First-principles data

Crystal	Symmetry	Method	Mean distance from the Zn site to its 4 nearest neighbours [Å]
HgZn2Se2Te	Cm	HSE06	2.545